Simulation summary

- Si/SiGe (50% Ge) heterojunction, (001) orientation, at the in-plane lattice constant of Si: HSE06 with spin–orbit coupling conduction-band offset (Si0.5Ge0.5 minus Si) 0.180 eV, valence-band offset (Si minus Si0.5Ge0.5) -0.522 eV, theoretical band gap Eg of Si 1.123 eV, theoretical band gap Eg of Si0.5Ge0.5 0.781 eV; vs experiment: the interface of Si with Si0.5Ge0.5: conduction band offset = 130 meV (Si0.5Ge0.5's edge is the higher, film, strained, on Si0.75Ge0.25 buffer, error 60 meV, in situ x-ray photoemission), valence band offset = 360 meV (Si0.5Ge0.5's edge is the higher, film, strained, on unstrained Si (y = 0), error 60 meV, in situ x-ray photoemission)
- BaZrO3/PbZrO3 heterojunction, (001) orientation, at the in-plane lattice constant of LaInO3: a dielectric-dependent hybrid with spin–orbit coupling (remark: this method failed a lab check: barrier for electrons) conduction-band offset (PbZrO3 minus BaZrO3) -0.627 eV
- In0.5625Al0.4375As/Al0.625Ga0.375As0.375Sb0.625 on InP(001): HSE06 with spin–orbit coupling conduction-band offset (Al0.625Ga0.375As0.375Sb0.625 minus In0.5625Al0.4375As) 0.594 eV, valence-band offset (In0.5625Al0.4375As minus Al0.625Ga0.375As0.375Sb0.625) -0.503 eV, theoretical band gap Eg of In0.5625Al0.4375As 1.293 eV, theoretical band gap Eg of Al0.625Ga0.375As0.375Sb0.625 1.384 eV
- CdMgTe (62.5% Cd)/MgTe heterojunction, (001) orientation, at the in-plane lattice constant of CdTe: HSE06 with spin–orbit coupling conduction-band offset (MgTe minus Cd0.625Mg0.375Te) 0.671 eV, valence-band offset (Cd0.625Mg0.375Te minus MgTe) 0.432 eV, theoretical band gap Eg of Cd0.625Mg0.375Te 1.831 eV, theoretical band gap Eg of MgTe 2.935 eV
- In0.5625Al0.4375As0.4375P0.5625/InP heterojunction, (110) orientation, at the in-plane lattice constant of InP: HSE06 with spin–orbit coupling conduction-band offset (InP minus In0.5625Al0.4375As0.4375P0.5625) -0.275 eV, valence-band offset (In0.5625Al0.4375As0.4375P0.5625 minus InP) 0.070 eV, theoretical band gap Eg of In0.5625Al0.4375As0.4375P0.5625 1.590 eV, theoretical band gap Eg of InP 1.384 eV
- In0.6875Ga0.3125As/In0.8125Al0.1875P on InP(110): HSE06 with spin–orbit coupling conduction-band offset (In0.8125Al0.1875P minus In0.6875Ga0.3125As) 0.537 eV, valence-band offset (In0.6875Ga0.3125As minus In0.8125Al0.1875P) 0.577 eV, theoretical band gap Eg of In0.6875Ga0.3125As 0.500 eV, theoretical band gap Eg of In0.8125Al0.1875P 1.614 eV
- LaScO3/BaZr0.5Sn0.5O3 on BaZr0.5Sn0.5O3(001): a dielectric-dependent hybrid with spin–orbit coupling (remark: this method failed a lab check: barrier for electrons) conduction-band offset (BaZr0.5Sn0.5O3 minus LaScO3) 0.0213 eV
- HgMgTe (50% Hg)/CdTe heterojunction, (001) orientation, at the in-plane lattice constant of CdTe: HSE06 with spin–orbit coupling conduction-band offset (CdTe minus Hg0.5Mg0.5Te) 0.152 eV, valence-band offset (Hg0.5Mg0.5Te minus CdTe) -0.050 eV, theoretical band gap Eg of Hg0.5Mg0.5Te 1.164 eV, theoretical band gap Eg of CdTe 1.266 eV
- InGaAs (75% In)/InAlAs (75% In) heterojunction, (001) orientation, at the in-plane lattice constant of InP: HSE06 with spin–orbit coupling conduction-band offset (In0.75Al0.25As minus In0.75Ga0.25As) 0.308 eV, valence-band offset (In0.75Ga0.25As minus In0.75Al0.25As) 0.122 eV, theoretical band gap Eg of In0.75Ga0.25As 0.448 eV, theoretical band gap Eg of In0.75Al0.25As 0.878 eV
- InP/ZnCdSe (50% Zn) heterojunction, (110) orientation, at the in-plane lattice constant of InP: HSE06 with spin–orbit coupling (remark: this method failed a lab check: barrier for electrons) conduction-band offset (Zn0.5Cd0.5Se minus InP) -0.0670 eV
- Sr0.5Pb0.5Sn0.25Ti0.75O3/SrSnO3 heterojunction, (001) orientation, at the in-plane lattice constant of SrSnO3: a dielectric-dependent hybrid with spin–orbit coupling (remark: this method failed a lab check: barrier for electrons) conduction-band offset (SrSnO3 minus Sr0.5Pb0.5Sn0.25Ti0.75O3) -0.029 eV
- Y0.5Bi0.5ScO3/Sr0.5Pb0.5Sn0.5Ti0.5O3 on K0.5Ag0.5NbO3(001): a dielectric-dependent hybrid with spin–orbit coupling (remark: this method failed a lab check: barrier for electrons) conduction-band offset (Sr0.5Pb0.5Sn0.5Ti0.5O3 minus Y0.5Bi0.5ScO3) -0.868 eV